## Hf3Pb (space group Pm-3m)
DFT (PBEsol) results
unit cell volume (Z = 1): 85.77 Å³
volume per atom: 21.44 Å³

## La2LuAlO6 (space group Cm)
SevenNet-l3i5 (machine-learned potential) results
unit cell volume (Z = 2): 295.6 Å³

## Ru4GeSi3 (space group R3)
DFT (PBEsol) results
unit cell volume (hexagonal axes): 316.6 Å³
number of atoms in the cell: 24

## Sr2CuFeO3Se (space group P4/nmm)
r2SCAN meta-GGA results
unit cell volume (Z = 2): 246.6 Å³
volume per atom: 15.41 Å³

## Cu2MgGeSe4 (space group I-42m)
r²SCAN+rVV10 results
unit cell volume: 357.1 Å³
number of atoms in the cell: 16

## La2Mo3O12 (space group C2/c)
r²SCAN+U results
unit cell volume (68 atoms): 1034 Å³

## B2 TiRu (space group Pm-3m)
DFT (PBEsol) results
unit cell volume: 28.23 Å³
number of atoms in the cell: 2

## Ca2TlIn3 (space group P3m1)
r2SCAN meta-GGA results
unit cell volume (Z = 1): 164.5 Å³
volume per atom: 27.41 Å³

## TaNbAsSb (space group Imm2)
HSE06 hybrid DFT results
unit cell volume: 152.4 Å³
number of formula units Z: 2

## Cs2U2O7 (space group C2/m)
r2SCAN meta-GGA results
unit cell volume: 437.6 Å³
number of formula units Z: 2

## LaYGaGe (space group C2)
MACE-MPA-0 (machine-learned potential) results
unit cell volume (8 atoms): 203.0 Å³

## In3AlSbP3 (space group Pmm2)
HSE12+SOC results
unit cell volume: 209.8 Å³
number of formula units Z: 1
volume per atom: 26.22 Å³

## Al3B2As5 (space group R3m)
PET-MAD-S 1.6 (machine-learned potential) results
unit cell volume (hexagonal axes, Z = 3): 576.9 Å³
volume per atom: 19.23 Å³

## Ag6N2O6SeS (space group R3)
AM05 results
unit cell volume (hexagonal axes, 48 atoms): 712.3 Å³
volume per atom: 14.84 Å³

## LaYO3 (space group P3m1)
SevenNet-0 (machine-learned potential) results
unit cell volume (Z = 1): 76.48 Å³

## BaCaCdO3 (space group Cmcm)
DFT (PBEsol) results
unit cell volume: 422.6 Å³
number of atoms in the cell: 24

## Si3GeSn2 (space group I-4m2)
MACE-MPA-0 (machine-learned potential) results
unit cell volume (12 atoms): 305.6 Å³

## LiPdGa2 (space group Fm-3m)
DFT (PBE) results
unit cell volume: 236.6 Å³
number of formula units Z: 4
volume per atom: 14.79 Å³

## VRuIrGa (space group F-43m)
DFT (PBEsol) results
unit cell volume: 214.7 Å³
number of atoms in the cell: 16

## BeMn2S4 (space group Fd-3m)
r2SCAN meta-GGA results
unit cell volume: 943.6 Å³
number of atoms in the cell: 56

## Ta2O5 (space group Pmm2)
PET-OMat-S (machine-learned potential) results
unit cell volume: 179.0 Å³
number of formula units Z: 2
volume per atom: 12.79 Å³

## HgMnCl4 (space group R-3m)
r²SCAN+rVV10 results
unit cell volume (hexagonal axes): 432.2 Å³
number of formula units Z: 3

## NaUO3 (space group Pm-3m)
PBEsol+U results
unit cell volume (Z = 1): 79.87 Å³

## Sn3Ge5 (space group Pmm2)
SevenNet-l3i5 (machine-learned potential) results
unit cell volume: 222.2 Å³
number of formula units Z: 1